BaCa2Au3 (Cmmm) by r²SCAN => cell volume (12 atoms) 313.7 Å³
FeAl3O6 (R3) by HSE06 => cell volume V (hexagonal axes) 266.1 Å³, number of atoms in the cell 30
TaW3Mo3Al (R3) by vdW-DF2 => cell volume V (hexagonal axes, 24 atoms) 411.1 Å³
PbSH2 (Cm) by rVV10 => volume of the unit cell 167.2 Å³, number of formula units Z 2, volume per atom 20.89 Å³
Ba2Nb2Se2OF2 (I4/mmm) by HSE06 => volume of the unit cell 350.5 Å³, number of atoms in the cell 18
tetragonal CrPd2Au (P4/mmm) by HSE06 => conventional cell volume (Z = 1) 62.63 Å³
orthorhombic Ta2Se5 (Cmmm) by PBE => unit cell volume (14 atoms) 402.4 Å³, volume per atom 28.74 Å³
tetragonal AgGa2As (I4/mcm) by r²SCAN+rVV10 => volume of the conventional unit cell 292.2 Å³, number of atoms in the cell 16